Calculated properties

r²SCAN predicts that an interstitial Li atom in orthorhombic magnesium silicon nitride (space group Pna2_1) has an excess volume of the cell with one added Li atom over the pristine cell of 9.2 Å3.